Mg3Cd3HfO8 [C2/m]
functional: AM05
unit cell volume (Z = 2): 374.5 Å³

Ti5Fe2AlC5 [P4/mmm]
functional: r2SCAN meta-GGA
conventional cell volume: 141.0 Å³
number of formula units Z: 1

Li4BaN2 [I41/amd]
functional: vdW-DF2
unit cell volume: 432.9 Å³
number of atoms in the cell: 28

Cs2KIrO6 [Fm-3m]
functional: DFT (PBEsol)
unit cell volume: 713.1 Å³
number of formula units Z: 4
volume per atom: 17.83 Å³

delafossite CuFeO2
functional: r2SCAN+U
unit cell volume (hexagonal axes): 137.0 Å³
number of formula units Z: 3

Ag2TlAlS4 [I-4]
functional: DFT (PBEsol)
unit cell volume: 363.3 Å³
number of formula units Z: 2
volume per atom: 22.71 Å³

HgPH3 [P21/m]
functional: rVV10
cell volume V: 179.2 Å³
number of atoms in the cell: 10

Sc3SiTe2 [C2/m]
functional: mBEEF
conventional cell volume: 288.9 Å³
number of formula units Z: 2

Ga2AlAs3 [Imm2]
functional: DFT (PBEsol)
unit cell volume (Z = 2): 276.0 Å³
volume per atom: 23.00 Å³

NiMn2Cl6 [C2/m]
functional: r2SCAN+U+rVV10
unit cell volume (18 atoms): 393.7 Å³
volume per atom: 21.87 Å³

MoSi2C3 [P3m1]
functional: DFT (PBEsol)
volume of the conventional unit cell: 66.52 Å³
number of atoms in the cell: 6

CsZn2Al2 [I4/mmm]
functional: PET-OMat-S (machine-learned potential)
unit-cell volume (10 atoms): 257.2 Å³

Cu7AuP16 [P1]
functional: r2SCAN meta-GGA
cell volume: 391.4 Å³
number of formula units Z: 1

PbGe2Se3 [Cmcm]
functional: r2SCAN meta-GGA
volume of the unit cell (24 atoms): 600.5 Å³

KBa7Sc4Nb4O24 [P-43m]
functional: DFT (PBEsol)
unit cell volume: 548.0 Å³
number of atoms in the cell: 40

Bi2Mg7NiO11 [Aem2]
functional: r2SCAN+U
volume of the conventional unit cell (84 atoms): 934.9 Å³

Bi4Se3 [R-3m]
functional: GFN1-xTB (tight binding)
unit cell volume (hexagonal axes, 42 atoms): 1164 Å³
volume per atom: 27.71 Å³

SrRuRhAs2 [I-4m2]
functional: r2SCAN meta-GGA
volume of the unit cell (Z = 2): 200.7 Å³

GeSi4 [I-4m2]
functional: r2SCAN meta-GGA
conventional cell volume: 412.2 Å³
number of atoms in the cell: 20
volume per atom: 20.61 Å³

MgFeF6 [P-1]
functional: r2SCAN+U
cell volume V (Z = 1): 95.92 Å³

Ca3ZnO4 [Cmmm]
functional: r2SCAN meta-GGA
volume of the unit cell: 205.1 Å³
number of formula units Z: 2

NaLi2AcAs2 [P-3m1]
functional: r2SCAN meta-GGA
cell volume: 130.8 Å³
number of atoms in the cell: 6
volume per atom: 21.80 Å³

EuGd4N5 [I4/mmm]
functional: r2SCAN meta-GGA
cell volume V (20 atoms): 309.6 Å³

Li3Ni2Cr3S8 [P-3m1]
functional: r2SCAN+rVV10
volume of the conventional unit cell (Z = 1): 239.8 Å³